## monoclinic NbW3O8 (P2/m)
PBEsol results
mean density of states in a window of roughly ±0.4 eV centred on E_F: 0.363 states/eV per atom

## Heusler LiAg2In (Fm-3m), neutral Li vacancy, 32-atom cell
r2SCAN results
remark: doubtful
mean density of states in a window of roughly ±0.4 eV centred on E_F: 0.295 states/eV per atom

## MnP-type nickel monosilicide, Si-site Ge, 1 out of 16
RPBE results
mean density of states in a window of roughly ±0.4 eV centred on E_F: 0.295 states/eV per atom

## orthorhombic ScAlGa (Imma)
LDA results
mean density of states in a window of roughly ±0.4 eV centred on E_F: 0.515 states/eV per atom

## tetragonal CuNiMnIn (P4/nmm), m/n superlattice, m = 1, n = 1
PBEsol results
mean density of states in a window of roughly ±0.4 eV centred on E_F: 0.561 states/eV per atom
spin polarization near the Fermi level: -28.65 %
largest atomic spin magnetic moment: 3.482 μB

## monoclinic W6Re (C2/m), W-site vanadium (next to 2 Re and 6 W), 16.7% V substitution
PBEsol results
mean density of states in a window of roughly ±0.4 eV centred on E_F: 0.547 states/eV per atom

## WTi3SSe7 (P3m1), on the lattice of WMo3SSe7
rev-vdW-DF2 results
mean density of states in a window of roughly ±0.4 eV centred on E_F: 0.439 states/eV per atom

## trigonal MoSTe (P3m1), Te-site I (site 4 of 4), 25% I substitution
LDA results
mean density of states in a window of roughly ±0.4 eV centred on E_F: 0.250 states/eV per atom

## L12 lanthanum tristannide (Pm-3m)
PBE results
remark: doubtful
mean density of states in a window of roughly ±0.4 eV centred on E_F: 0.564 states/eV per atom

## hexagonal Pt2Si3 (P63/mmc)
LAK results
mean density of states in a window of roughly ±0.4 eV centred on E_F: 0.266 states/eV per atom

## trigonal Ag9InSnBi (P3m1), +2% (0001) biaxial strain, out-of-plane dimension fixed
PBE results
mean density of states in a window of roughly ±0.4 eV centred on E_F: 0.341 states/eV per atom
strain-induced change in total energy: 7.233 meV per atom
mean in-plane stress (negative in compression): 2.813 GPa

## B2 Mo0.5W0.5
rev-vdW-DF2 results
mean density of states in a window of roughly ±0.4 eV centred on E_F: 0.541 states/eV per atom
mixing energy relative to Mo and W in the Im-3m structure: 0.244 meV per atom

## trigonal In2GaSb3 (P3m1)
r2SCAN results
mean density of states in a window of roughly ±0.4 eV centred on E_F: 0.056 states/eV per atom

## tetragonal Li2MnCoP2 (P-4m2)
r2SCAN results
mean density of states in a window of roughly ±0.4 eV centred on E_F: 0.474 states/eV per atom

## rock-salt ScSe (Fm-3m)
SCAN results
mean density of states in a window of roughly ±0.4 eV centred on E_F: 0.553 states/eV per atom

## hexagonal ferrous selenide (FeSe) (P63/mmc), NSP calculation
revPBE results
mean density of states in a window of roughly ±0.4 eV centred on E_F: 1.280 states/eV per atom

## Mo (Im-3m)
LDA results
mean density of states in a window of roughly ±0.4 eV centred on E_F: 0.631 states/eV per atom
Voigt–Reuss–Hill shear modulus: 127.1 GPa
modulus of elasticity (Hill average): 333.1 GPa
stiffness matrix element C11: 512.7 GPa
stiffness matrix element C12: 182.1 GPa
stiffness matrix element C44: 106.6 GPa
expt.: shear modulus 125 GPa (bcc, polycrystal), Young's modulus 324 GPa (wire), C11 460 GPa (single crystal, 293 K, ultrasonic), C12 176 GPa (bcc), C44 108.9 GPa (bcc, single crystal, listed beside 0 K calculations)

## rhombohedral TiTaCN (R3m), neutral Ta vacancy defect, calculated in a cell of 28 atoms
rev-vdW-DF2 results
mean density of states in a window of roughly ±0.4 eV centred on E_F: 0.277 states/eV per atom

## Cu2Sb (P4/nmm), Pb substituting for Sb, 12.5% Pb
r2SCAN results
mean density of states in a window of roughly ±0.4 eV centred on E_F: 0.286 states/eV per atom

## rocksalt niobium(IV) carbide
rev-vdW-DF2 results
mean density of states in a window of roughly ±0.4 eV centred on E_F: 0.369 states/eV per atom

## Ti2CSn MAX phase, Ti-site Ta, 25% Ta substitution
rSCAN results
mean density of states in a window of roughly ±0.4 eV centred on E_F: 0.467 states/eV per atom

## rutile-type iridium(IV) oxide, O-site H, 1 out of 16
r2SCAN results
mean density of states in a window of roughly ±0.4 eV centred on E_F: 0.454 states/eV per atom

## trigonal ordered Ge0.5SiSn0.5C (P3m1)
r2SCAN results
mean density of states in a window of roughly ±0.4 eV centred on E_F: 0.097 states/eV per atom

## orthorhombic ordered Sn0.5Si0.5Ge2Pb (Amm2), neutral Si vacancy defect, calculated in a cell of 32 atoms
r2SCAN results
mean density of states in a window of roughly ±0.4 eV centred on E_F: 0.350 states/eV per atom